Formula & Space group & Functional & Remark & Result \\
\hline
CdAu2SiS4 & I-42d & r2SCANh & - & cell volume (Z = 4) 872.3 Å³ \\
RbKMg2P2 & P4mm & r²SCAN & - & cell volume V 155.3 Å³; number of formula units Z 1; volume per atom 25.89 Å³ \\
Zr2GeSiO8 & I-4 & GGA-PBE & - & cell volume 250.1 Å³; number of formula units Z 2; volume per atom 10.42 Å³ \\
Zr2CdTe & Fm-3m & GGA-PBEsol & - & volume of the unit cell 341.0 Å³; number of formula units Z 4 \\
Ba4SSe3 & P4/mmm & PET-OMAD-S (machine-learned potential) & - & volume of the conventional unit cell 275.9 Å³; number of formula units Z 1; volume per atom 34.49 Å³ \\
In3Al3N5Sb & Cm & PET-OMAD-S (machine-learned potential) & - & volume of the conventional unit cell 358.4 Å³; number of formula units Z 2 \\
CaPd2Zn2 & I4/mmm & OFR2 & - & unit-cell volume (10 atoms) 183.3 Å³ \\
Hf5Au2Zn & P4/nmm & r²SCAN & - & conventional cell volume 314.9 Å³; number of formula units Z 2 \\
Cu3SbTe4 & Pm-3m & GGA-PBEsol & - & unit-cell volume (Z = 1) 183.5 Å³; volume per atom 22.93 Å³ \\
mullite-type Al5O6(BO3) & - & r²SCAN & - & cell volume (60 atoms) 655.2 Å³ \\
SrSnSe2 & Pmc2_1 & MACE-MPA-0 (machine-learned potential) & - & volume of the conventional unit cell (Z = 2) 242.0 Å³ \\
γ-Mg2SiO4 & - & rigid-ion Morse (force field) & - & volume of the conventional unit cell 542.0 Å³; number of formula units Z 8; volume per atom 9.678 Å³ \\
Y3Ni6Si5 & Immm & r²SCAN & - & volume of the conventional unit cell (Z = 2) 407.1 Å³; volume per atom 14.54 Å³ \\
RhCuGa2 & Fm-3m & r²SCAN & - & volume of the unit cell (16 atoms) 215.0 Å³; volume per atom 13.44 Å³ \\
WSSe & R3m & PET-OMat-S+D3(BJ) (machine-learned potential) & - & unit-cell volume (hexagonal axes, 9 atoms) 168.1 Å³; volume per atom 18.68 Å³ \\
Eu4STe3 & C2/m & r²SCAN & - & volume of the conventional unit cell 521.8 Å³; number of formula units Z 2 \\
Pt2NiCu3 & Cm & GGA-PBEsol & - & unit cell volume 150.2 Å³; number of atoms in the cell 12 \\
GeSi2O6 & C222 & GGA-PBEsol & - & unit-cell volume 263.8 Å³; number of formula units Z 2 \\
YGaN2 & Pmc2_1 & GGA-PBEsol & - & volume of the unit cell (8 atoms) 113.6 Å³ \\
YAl2AsSe6 & P1 & r2SCAN+rVV10 & - & unit cell volume 266.0 Å³; number of atoms in the cell 10 \\
LiF & - & WC & - & volume of the unit cell (8 atoms) 66.64 Å³ \\
MgCd2SSe2 & P3m1 & PBE0 & - & conventional cell volume (Z = 1) 127.2 Å³ \\
Na2TcI8 & C2/m & r2SCAN+rVV10 & - & unit cell volume 934.1 Å³; number of atoms in the cell 22 \\
ErOsIr & Imma & r²SCAN & - & unit cell volume (12 atoms) 211.0 Å³; volume per atom 17.58 Å³ \\
SrFe2Se4 & I4/m & r²SCAN & doubtful & volume of the unit cell (14 atoms) 346.3 Å³; volume per atom 24.73 Å³ \\
Ir2PdSi2 & P4/mbm & GAM & - & unit cell volume (Z = 2) 134.2 Å³; volume per atom 13.42 Å³ \\
gamma-TiH & P4_2/mmc & r²SCAN & - & volume of the unit cell 39.56 Å³; number of formula units Z 2; volume per atom 9.890 Å³ \\
NiAg2Zn5 & I4/mmm & r²SCAN & - & unit cell volume (Z = 2) 225.3 Å³; volume per atom 14.08 Å³ \\
Sn2GeSe6 & P-31m & PBEsol+D3(BJ) & - & conventional cell volume (Z = 1) 205.7 Å³; volume per atom 22.85 Å³ \\
YAlF6 & R-3m & r²SCAN & - & unit-cell volume (hexagonal axes) 539.8 Å³; number of atoms in the cell 24 \\
LaMgPt2Al & I-4m2 & r²SCAN & - & unit-cell volume (Z = 2) 203.3 Å³ \\
RbLuO2 & P6_3/mmc & r²SCAN & - & unit cell volume 130.6 Å³; number of atoms in the cell 8; volume per atom 16.32 Å³ \\